Simulation summary

GaLiSi$_2$N$_4$ [Pmn2$_1$] | r2SCAN+rVV10 | total spin moment 0.00 μB per formula unit